Calculated properties

half-Heusler TiCoSb (F-43m) by DFT-r2SCAN => thermal-expansion term (dE_g/dT)_TE at 300 K -0.04 meV/K, lattice expansion contribution to the zero-point renormalization of the band gap -6 meV, thermal expansion (TE) correction to the static-lattice bandgap at 300 K -14 meV